Simulation summary

| compound | symmetry | method | result |
|---|---|---|---|
| PtCuAl6 | P-6m2 | PET-OMat-S (machine-learned potential) | unit cell volume 129.3 Å³; number of formula units Z 1; volume per atom 16.16 Å³ |
| rutile NbO2 | P42/mnm | DFT (r2SCAN) | unit cell volume 70.62 Å³; number of atoms in the cell 6 |
| Ta2Ru3Pt2 | C2/m | DFT (r2SCAN) | unit cell volume (14 atoms) 211.3 Å³; volume per atom 15.09 Å³ |
| K2BiNbO6 | R3 | DFT (r2SCAN) | unit cell volume (hexagonal axes) 486.6 Å³; number of atoms in the cell 30 |
| Pb2P2O5 | Immm | DFT (PBEsol) | unit cell volume 354.4 Å³; number of formula units Z 2 |
| IrO2 | P42/mnm | DFT (PBE) | unit cell volume (Z = 2) 64.97 Å³ |
| Tm3Pt4 | R-3 | DFT (r2SCAN) | unit cell volume (hexagonal axes, 42 atoms) 819.4 Å³ |
| SnWMoSe5S | Cm | rev-vdW-DF2 | unit cell volume (18 atoms) 400.3 Å³; volume per atom 22.24 Å³ |
| CsTaOBrF3 | P1 | rVV10 | unit cell volume 155.5 Å³; number of formula units Z 1 |
| Ca6NbO8 | Fm-3m | DFT (r2SCAN) | unit cell volume 855.6 Å³; number of formula units Z 4 |
| monoclinic NiP2 | C2/c | r2SCANh | unit cell volume (12 atoms) 175.6 Å³ |
| Cd3Te2Cl2 | I213 | r2SCAN+rVV10 | unit cell volume 794.1 Å³; number of formula units Z 4 |